Computed values

Formula	Symmetry	Case	Functional	Remark	Result
magnesium germanium phosphide (110) with a cobalt disilicide (111) overlayer	-	-	r2SCAN+rVV10 with HSE06 band edges	this method failed a lab check: a barrier's change between two metals on one substrate	n-type barrier height 0.968 eV; p-type barrier height 1.12 eV
YPd6Au2	P42/mnm	-	DFT-r2SCAN	-	unscreened Drude plasma energy 4.10 eV; smallest eigenvalue of the unscreened plasma frequency tensor 3.49 eV; plasmonic figure of merit −ε′/ε″ at 633 nm 0.12; solar energy absorption of an opaque layer 41 %; visible light transmission (VLT) through a 10 nm film 28 %; width of the hyperbolic region 0.00 eV
TiPt2Al4	R-3m	-	DFT-r2SCAN	-	ΔE_f -0.9 eV per atom
C12H18Cd3N12O2S4	P-1	-	r2SCAN+rVV10	-	oxygen electric field gradient (V_zz) 9.95 ×10²¹ V/m²; electric field gradient asymmetry η at the oxygen nucleus 0.20; size of the O NMR quadrupolar coupling C_Q 6.16 MHz; highest-frequency O NQR line 1.83 MHz
La2Cu2O5	Pnma	-	r2SCAN+U	-	max. atomic moment 0.63 μB; net magnetization 0.00 T; energy gain of the FM state over the most stable alternative spin configuration -31 meV per magnetic atom
AgAu6Bi	P4/mmm	-	DFT-r2SCAN	-	shear modulus 10.4 GPa; elastic modulus 30.4 GPa; Poisson's coefficient ν 0.46; theoretical density 16.4 g cm⁻³; B 121 GPa; elastic anisotropy index Aᵁ 1.2
Mg2NiF6	P42/mnm	evaluated at temperature T = 600 K	r2SCAN+U	-	50% quantile of the κ_L-weighted phonon frequency distribution for a 100 nm grain size 118 1/cm; 90% quantile of the κ_L-weighted phonon frequency distribution for a 100 nm grain size 279 1/cm
In2TeSe2	C2/m	electrons in the conduction band	r2SCAN+SOC	The undoped crystal's own electrons and holes change the coefficient by 10 μV/K or more up to 10¹⁹ per cm³ at 900 K, and the second set's often at heavier doping and lower temperature too. Those values hang on the gap, and on giving electrons and holes the same relaxation time. r2SCAN usually makes a gap too narrow. HSE06 gives these bands a gap of 0.91 eV	Seebeck coefficient S at T = 300 K and doping concentration 1e+18 cm⁻³ -404 μV K⁻¹; Seebeck coefficient S at T = 300 K and doping concentration 1e+19 cm⁻³ -226 μV K⁻¹; Seebeck coefficient S at T = 300 K and doping concentration 1e+20 cm⁻³ -105 μV K⁻¹; Seebeck coefficient S at T = 300 K and doping concentration 1e+21 cm⁻³ -41 μV K⁻¹
Cu5Te2F	P321	-	r2SCAN+rVV10	-	total magnetic moment per atom 0.0 μB/atom
film of aluminum phosphide (100) on calcium hydride chloride (001)	-	-	r2SCAN+rVV10	-	W_sep 0.57 J/m^2; shortest interatomic distance across the interface 2.59 angstrom; interface dipole 0.92 eV
praseodymium bismuthide	Fm-3m	-	r2SCAN+rVV10	-	DOS at the Fermi level (SOC included) 0.17 per eV per atom
Ni2AlO4	Fd-3m	-	r2SCAN+U	-	Ni atomic magnetic moment μ(Ni) 1.49 μB